Calculated properties

orthorhombic vanadium trioxide (#61) | HSE06 | highest V on-site moment magnitude within atom-centered spheres 1.55 μ_B [measured: V2O3 (monoclinic, C2/c): ordered moment 1.2 μB (for V, neutron diffraction)]
orthorhombic AgHg<sub>2</sub>PO<sub>4</sub> (#55) | r2SCAN (remark: without LO-TO splitting) | highest optical phonon frequency at Γ 1034 cm⁻¹
monoclinic Zr<sub>2</sub>Rh<sub>2</sub>Ge (#15) | r2SCAN | Fermi-level density of states 0.58 per eV per atom
tetragonal TiRuPdAl (#99) | r2SCAN | intraband plasma frequency 3.46 eV | RMS Fermi velocity 3.78 ×10⁵ m/s | figure of merit ρ<sub>0λ</sub> 17.3 ×10⁻¹⁶ Ω m² | min. plasma freq. 1.46 eV | largest principal plasma frequency 4.11 eV | ρ × λ (best axis) 12.3 ×10⁻¹⁶ Ω m²
cubic Rb<sub>2</sub>LiScH<sub>6</sub> (#225) | r2SCAN | calculated density 2.50 g/cm3 | energy of cohesion 2.49 eV atom⁻¹
hexagonal HfTiSi (#189) | r2SCAN | imaginary part of the interband dielectric function at 0.5 eV 49 | imaginary part of the interband dielectric function at 0.75 eV 34 | imaginary part of the interband dielectric function at 1 eV 28 | imaginary part of the interband dielectric function at 1.25 eV 35 | imaginary part of the interband dielectric function at 1.5 eV 42 | imaginary part of the interband dielectric function at 2 eV 19
orthorhombic SnGe<sub>11</sub> (#21) | PBEsol | density of electronic states g(E) within roughly 0.4 eV on either side of the Fermi level 0.055 states/eV per atom
orthorhombic ScAl<sub>2</sub>N<sub>3</sub> (#38) | r2SCAN | formation enthalpy -1.77 eV atom⁻¹